Computed values

Crystal  Space group  Functional  Result
C$_{12}$H$_{17}$FN$_2$O$_3$  P-1  r²SCAN+rVV10  elastic constant (C44) 4.2 GPa; elastic constant (C55) 9.3 GPa; elastic constant (C66) 8.2 GPa; elastic constant (C14) -0.7 GPa; elastic constant (C15) -2.8 GPa; elastic constant (C16) -5.3 GPa
Y$_3$MnO$_7$  C222$_1$  r²SCAN+U and HSE06  elastic constant (C11) 242 GPa; elastic constant (C12) 91.8 GPa; elastic constant (C13) 112 GPa; elastic constant (C22) 245 GPa; elastic constant (C23) 120 GPa; elastic constant (C33) 284 GPa
CaLaSi  Pnma  r2SCAN  elastic constant (C11) 84.6 GPa; elastic constant (C12) 32.7 GPa; elastic constant (C13) 31.5 GPa; elastic constant (C22) 81.8 GPa; elastic constant (C23) 35.1 GPa; elastic constant (C33) 73.2 GPa
Ca$_2$AlGeAs  P2$_1$/m  r2SCAN  elastic constant (C11) 72.6 GPa; elastic constant (C12) 40.9 GPa; elastic constant (C13) 37.8 GPa; elastic constant (C22) 106 GPa; elastic constant (C23) 19.3 GPa; elastic constant (C33) 91.1 GPa